Ag2Al2Se3S (C2, No. 5) | DFT (r2SCAN) (remark: signs depend on the cell's orientation) | r43 Pockels coefficient: -1.82 pm/V | r12 Pockels coefficient: 1.80 pm/V | r61 Pockels coefficient: 1.53 pm/V | r32 Pockels coefficient: -1.39 pm/V | r63 Pockels coefficient: -1.33 pm/V | r52 Pockels coefficient: -1.16 pm/V
YAs/InP(100) Schottky contact | r2SCAN with HSE06 band edges (remark: this method failed a lab check: a barrier's change between two contacts on one III–V crystal; this method failed a lab check: a barrier's change between two nitrides or other such compounds on Si or Ge) | E_c − E_F at the interface: -0.322 eV | E_F − E_v at the interface: 1.66 eV
Zr2N (I4_1/amd, No. 141) | DFT (r2SCAN) | cell volume per atom: 16.4 Å³ per atom
BaGa2As (Cm, No. 8) | hybrid DFT (HSE06) | theoretical band-gap energy: 0.00 eV
NiPS (Pca2_1, No. 29), neutral V_S center, 24-atom cell, from the pure elements | DFT (r2SCAN) | E_form: 1.88 eV
AgCrHfS4 (P2/m, No. 10) | DFT (r2SCAN) | formation energy from the elements: -1.17 eV/atom
LaMgCuAg (F-43m, No. 216) | DFT (r2SCAN) | PDOS(E_F) of lanthanum 5d orbitals per eV per atom of La: 2.49 | PDOS(E_F) of lanthanum 4f orbitals per eV per atom of La: 0.14 | PDOS(E_F) of copper 3d orbitals per eV per atom of Cu: 0.17 | PDOS(E_F) of silver 4d orbitals per eV per atom of Ag: 0.093
Ba3Ag2In (Cmmm, No. 65) | DFT (r2SCAN) | bulk modulus B: 25 GPa